DFT results

Crystal, Space group, Functional, Peak center of the strongest Raman line [cm-1], Area percentage of the strongest Raman peak, Absolute Raman efficiency of the dominant peak [×10⁻⁹ per cm per sr], Summed Raman efficiency ΣS_i (all peaks) [×10⁻⁹ per cm per sr], Orientationally averaged clamped-ion permittivity, measured
NbOI3, "C2, #5", r2SCAN+rVV10 and r2SCAN, 65, 23, 8600, 37000, 6.50, -
MgCdSe2, "I-42d, #122", r2SCAN+rVV10 and r2SCAN, 71, 53, 220, 410, 5.15, -
LaYCu2O2Te2, "P4mm, #99", r²SCAN, 108, 28, 450, 1600, 8.06, -
SnTaV3O12, "R3c, #161", r²SCAN, 768, 10, 120, 1200, 3.74, -
InO(OH), "Pmn21, #31", r²SCAN, 2648, 29, 97, 340, 3.85, -
ZnBe2S3, "Fdd2, #43", r²SCAN, 323, 19, 43, 230, 5.14, -
Nd2HgO4, "C2/m, #12", r²SCAN, 639, 31, 490, 1600, 4.38, -
defect chalcopyrite CdGa2S4, I-4, r²SCAN, 215, 65, 1100, 1600, 5.36, "electronic permittivity = 6.2 (along c, 300 K)"
YAs3O9, "Cc, #9", r²SCAN, 975, 23, 120, 540, 2.77, -
Be2SeS, "I-42d, #122", r²SCAN, 551, 35, 110, 310, 5.29, -
brenkite (Ca2(CO3)F2), -, r²SCAN, 1099, 20, 23, 120, 2.59, -
Mg3ZnTe4, "P-43m, #215", r2SCAN+rVV10 and r2SCAN, 55, 59, 55, 95, 5.57, -